## TaHf₃S₂Te₃Se₃ (Pm)
r²SCAN+D3(BJ) results
volume of the conventional unit cell (Z = 1): 310.3 Å³

## Mo₃HfN₄ (P2/m)
PBE results
unit cell volume (Z = 1): 84.13 Å³

## PbTi₂KO₆ (C2/c)
MACE-MPA-0 (machine-learned potential) results
volume of the unit cell (Z = 4): 658.5 Å³

## ThPbF₆ (P2₁/m)
r²SCAN+rVV10 results
unit-cell volume (16 atoms): 222.2 Å³
volume per atom: 13.89 Å³